compound & space group & functional & result \\
\hline
Ba2SeS & P4/mmm & DFT-PBE & conventional cell volume 140.3 Å³; number of atoms in the cell 4 \\
Na2MgHgF6 & R3, No. 146 & PET-MAD-S 1.6 (machine-learned potential) & unit cell volume (hexagonal axes) 398.2 Å³; number of formula units Z 3; volume per atom 13.27 Å³ \\
MgRhGa2 & Cmcm, No. 63 & DFT-r2SCAN & conventional cell volume (16 atoms) 252.5 Å³ \\
NbP3O10 & P-1, No. 2 & DFT-r2SCAN & cell volume V 404.3 Å³; number of formula units Z 2 \\